Calculated properties

r²SCAN run on HfZr3N2 [P-3m1] finished: volume of the conventional unit cell = 193.6 Å³, number of atoms in the cell = 12
r²SCAN+rVV10 run on orthorhombic TiInBa2Te5 [No. 36] finished: volume of the conventional unit cell = 1243 Å³, number of formula units Z = 4, volume per atom = 34.53 Å³
r²SCAN+D3(BJ) run on trigonal Hf3S2Se3Te [No. 156] finished: volume of the conventional unit cell (9 atoms) = 224.6 Å³, volume per atom = 24.95 Å³
rev-vdW-DF2 run on tetragonal SnPbSe2 [No. 99] finished: volume of the conventional unit cell = 111.9 Å³, number of formula units Z = 1